DFT results

## W5N6 (tungsten nitride) (space group P6_3/mcm, hexagonal)
MACE-MPA-0 (machine-learned potential) results
unit cell volume (Z = 2): 227.0 Å³

## WNiAl (space group Cmmm)
r²SCAN+rVV10 results
unit cell volume: 160.8 Å³
number of atoms in the cell: 12

## Ge2MgSiY (space group P3m1, trigonal)
r2SCAN results
unit cell volume: 107.2 Å³
number of atoms in the cell: 5

## WSi2O7 (space group C2)
r²SCAN+rVV10 results
unit cell volume: 2027 Å³
number of formula units Z: 16

## O9P2Sr4Ti5 (space group P4/mmm, tetragonal)
r2SCAN results
unit cell volume (Z = 1): 273.8 Å³
volume per atom: 13.69 Å³

## DyZnGa intermetallic (space group P6_3/mmc, hexagonal)
r2SCAN results
unit cell volume (6 atoms): 119.2 Å³

## CaLaTe2 (calcium lanthanum telluride) (space group P4/mmm, tetragonal)
r2SCAN results
unit cell volume: 133.8 Å³
number of atoms in the cell: 4
volume per atom: 33.45 Å³

## CoPt2Ge4 (cobalt platinum germanide) (space group C2/m, monoclinic)
r²SCAN+rVV10 results
unit cell volume: 221.0 Å³
number of atoms in the cell: 14
volume per atom: 15.79 Å³

## NbW3 intermetallic (space group Pm-3m, cubic)
PBE results
unit cell volume (4 atoms): 67.65 Å³
volume per atom: 16.91 Å³

## Ge3SnTe4 (space group Cmmm, orthorhombic)
PET-OMAD-S (machine-learned potential) results
unit cell volume: 430.0 Å³
number of formula units Z: 2
volume per atom: 26.87 Å³

## CaMgPd2Zn (space group I-4m2)
r2SCAN results
unit cell volume: 194.8 Å³
number of formula units Z: 2

## Th3P4-type La3Te4
r2SCAN results
unit cell volume: 917.6 Å³
number of formula units Z: 4